[r2SCAN+U] SrCaCrP₂O₈ (space group P1̄): heat of formation = -2.92 eV atom⁻¹